According to r2SCAN, NiMoP2 [P63/mmc] has a formation enthalpy of -0.63 eV atom⁻¹.
At the PET-OMAD-S (machine-learned potential) level, rhombohedral ordered Hg₀.₇₅Zn₀.₂₅S₀.₇₅Te₀.₂₅ [R3m] shows a formation enthalpy of -0.28 eV atom⁻¹.
According to r²SCAN+rVV10, trigonal InTlCl₃ [P3̄] has a formation enthalpy of -1.30 eV atom⁻¹.
According to PET-OMat-S (machine-learned potential), cubic InPt₄Sr [F4̄3m] has a formation enthalpy of -0.63 eV atom⁻¹.